DFT results

At the DD-RSH-CAM level, antisite Zn on the Hg sublattice (Zn(Hg)) in mercury zinc sulfide (HgZnS2) (P-4m2, tetragonal) (remark: further charges may be stable) shows an E(0/+2) - E_VBM of 0.01 eV and an E_CBM - E(0/+2) of 1.90 eV.

According to HSE06, F on S's site in Cu2CdSiTe2S2 (Fmm2) has an E(0/+1) - E_VBM of 1.15 eV and an E_CBM - E(0/+1) of 0.02 eV.

According to HSE06, a P substitutional on O (P(O)) in a-O66.67Hf33.33 (mean over sites) (remark: this method failed its lab check; a learned potential made the glass) has an E(0/+1) - E_VBM of 4.07 eV, an E_CBM - E(0/+1) of 1.54 eV, an E(-1/0) - E_VBM of 2.98 eV, an E_CBM - E(-1/0) of 2.64 eV, an E(-1/+1) - E_VBM of 3.53 eV and an E_CBM - E(-1/+1) of 2.09 eV.

According to HSE06, Sb on Si's site in MgSi2B12 (Pnma) (site 4c at 0.42 0.25 0.1) (remark: further charges may be stable) has an E(0/+1) - E_VBM of 2.55 eV and an E_CBM - E(0/+1) of 0.09 eV.

According to r²SCAN with HSE06 band edges, antisite Ta on the Lu sublattice (Ta(Lu)) in M'-type lutetium tantalate has an E(+1/+2) - E_VBM of 4.08 eV, an E(0/+1) - E_VBM of 4.86 eV, an E_CBM - E(0/+1) of 0.89 eV, an E(-1/0) - E_VBM of 4.98 eV and an E_CBM - E(-1/0) of 0.77 eV.

According to r²SCAN with HSE06 band edges, the O self-interstitial (O(i)) in wolframite-type indium vanadate has an E(-2/0) - E_VBM of 2.32 eV.

According to r2SCAN, C on Al's site next to interstitial H in alpha-Al2O3 (R-3c) (remark: C_Al–H_i(-2) has rearranged away from the named sites; the host may rearrange around C_Al–H_i(-3)) has an E(-3/-2) - E_VBM of 5.63 eV.

According to r²SCAN with HSE06 band edges, the In self-interstitial (In(i)) in orthorhombic lanthanum indate (remark: further charges may be stable) has an E(+1/+3) - E_VBM of 3.05 eV and an E_CBM - E(+1/+3) of 1.25 eV.

At the r²SCAN with HSE06 band edges level, O vacancy in Ba2CaC6O6N6 (R-3) (remark: further charges may be stable) shows an E(-2/-1) - E_VBM of 6.02 eV and an E_CBM - E(-2/-1) of 0.01 eV.

According to HSE06, a Ca substitutional on Si (Ca(Si)) in a-N57.14Si42.86 (mean over sites) (remark: this method failed its lab check in oxides; a learned potential made the glass) has an E(-1/0) - E_VBM of 1.55 eV, an E_CBM - E(-1/0) of 2.65 eV, an E(-2/-1) - E_VBM of 1.19 eV and an E_CBM - E(-2/-1) of 3.02 eV.

According to HSE06, a Sn substitutional on Bi (Sn(Bi)) in barium lanthanum bismuth oxide (Ba2LaBiO6) (C2/m, monoclinic) has an E(-1/+1) - E_VBM of 1.09 eV and an E_CBM - E(-1/+1) of 2.40 eV.

At the r²SCAN with HSE06 band edges level, a Nb substitutional on Ti (Nb(Ti)) in calcium scandium titanium oxide (CaSc2TiO6) (R3, rhombohedral) (remark: further charges may be stable) shows an E(0/+1) - E_VBM of 4.25 eV.

According to HSE06, the Al-vacancy pair (Al(Si)–V(O)) in hafnon (hafnium silicate) has an E(+1/+2) - E_VBM of 0.53 eV, an E_CBM - E(+1/+2) of 6.71 eV, an E(0/+1) - E_VBM of 3.94 eV, an E_CBM - E(0/+1) of 3.30 eV, an E(-1/0) - E_VBM of 4.15 eV and an E_CBM - E(-1/0) of 3.09 eV.

At the r2SCAN level, the F-vacancy pair (F(O)–V(O)) in wurtzite beryllium oxide shows an E(+1/+3) - E_VBM of 2.62 eV, an E(0/+1) - E_VBM of 6.29 eV and an E(-1/0) - E_VBM of 6.63 eV.

According to HSE06, O vacancy in ZnTa2O6 (Pbcn) (site 8d at 0.22 0.46 0.57) (remark: further charges may be stable) has an E(0/+2) - E_VBM of 3.58 eV and an E_CBM - E(0/+2) of 1.07 eV.

At the r²SCAN with HSE06 band edges level, a F substitutional on O (F(O)) in pyrochlore lutetium stannate (site 48f at 0.41 0.12 0.12) shows an E(-1/+1) - E_VBM of 3.77 eV and an E_CBM - E(-1/+1) of 0.65 eV.

At the HSE06 level, antisite Al on the Cu sublattice (Al(Cu)) in Cu2Al2TeSe3 (C2, monoclinic) shows an E(0/+2) - E_VBM of 1.29 eV and an E_CBM - E(0/+2) of 0.80 eV.

According to HSE06, a N substitutional on O (N(O)) in samarium borate (SmBO3) (P-1, triclinic) (site 2i at 0.38 0.83 0.8) (remark: 4f levels left out) has an E(0/+1) - E_VBM of 0.88 eV, an E_CBM - E(0/+1) of 6.08 eV, an E(-1/0) - E_VBM of 2.35 eV and an E_CBM - E(-1/0) of 4.62 eV.

At the r²SCAN with HSE06 band edges level, Dy on Hf's site in Hf7TiO16 (P1) (site 1a at 0.97 0.99 0.49) (remark: 4f levels left out) shows an E(-1/0) - E_VBM of 0.85 eV and an E_CBM - E(-1/0) of 3.90 eV.

According to DD-RSH-CAM, the F self-interstitial (F(i)) in rhodium trifluoride (RhF3) (R-3c, rhombohedral) has an E(0/+1) - E_VBM of 0.37 eV, an E_CBM - E(0/+1) of 4.64 eV, an E(-1/0) - E_VBM of 2.46 eV and an E_CBM - E(-1/0) of 2.55 eV.

At the HSE06 level, Pb on Tl's site in Tl2HfSe3 (P21/m) (site 2e at 0.75 0.25 0.5) shows an E(0/+1) - E_VBM of 1.01 eV and an E_CBM - E(0/+1) of 0.01 eV.

At the HSE06 level, Zn on In's site in spinel ZnIn2O4 (Fd-3m) shows an E(0/+1) - E_VBM of 0.31 eV, an E_CBM - E(0/+1) of 2.64 eV, an E(-1/0) - E_VBM of 0.75 eV and an E_CBM - E(-1/0) of 2.20 eV.

At the DD-RSH-CAM level, a N substitutional on S (N(S)) in La3CuO2S3 (Pnma, orthorhombic) (site 4c at 0.09 0.25 0.43) shows an E(-1/0) - E_VBM of 0.79 eV and an E_CBM - E(-1/0) of 1.36 eV.

According to HSE06, a K substitutional on Ba (K(Ba)) in alpha-BaHf(PO4)2 (remark: further charges may be stable) has an E(-1/0) - E_VBM of 0.65 eV and an E_CBM - E(-1/0) of 6.17 eV.

According to HSE06, F vacancy in BaZnF4 (Cmc21) (site 4a at 0 0.47 0.36) has an E(-1/+1) - E_VBM of 5.22 eV and an E_CBM - E(-1/+1) of 1.92 eV.

According to HSE06, a Se vacancy (V(Se)) in magnesium cadmium selenide (MgCdSe2) (P-4m2, tetragonal) (remark: further charges may be stable) has an E(0/+2) - E_VBM of 1.43 eV and an E_CBM - E(0/+2) of 1.06 eV.

At the HSE06 level, Al on C's site next to S on C's site in C (Fd-3m) shows an E(0/+1) - E_VBM of 3.96 eV, an E_CBM - E(0/+1) of 1.35 eV, an E(-1/0) - E_VBM of 4.48 eV and an E_CBM - E(-1/0) of 0.83 eV.

At the PBE0 level, the Al-N pair (Al(La)–N(O)) in A-type lanthanum oxide shows an E(+2/+4) - E_VBM of 2.31 eV and an E(-1/+2) - E_VBM of 2.69 eV.

At the HSE06 level, a Pm substitutional on W (Pm(W)) in tungsten sulfoselenide (WSeS) (P-3m1, trigonal) (remark: further charges may be stable; 4f levels left out) shows an E(-1/0) - E_VBM of 0.29 eV and an E_CBM - E(-1/0) of 1.10 eV.

At the HSE06 level, a N substitutional on O (N(O)) in KZn2(BO3)Cl2 (R32, rhombohedral) shows an E(-1/0) - E_VBM of 3.10 eV and an E_CBM - E(-1/0) of 2.49 eV.

According to r2SCAN, the Cl-Sn pair (Cl(O)–Sn(Zn)) in wurtzite zinc oxide has an E(+1/+3) - E_VBM of 1.06 eV.

At the HSE06 level, a vanadium vacancy (Vac(V)) in magnesium vanadium nitride (Mg2VN3) (Cmc21, orthorhombic) (remark: further charges may be stable) shows an E(-3/-1) - E_VBM of 2.87 eV and an E_CBM - E(-3/-1) of 0.19 eV.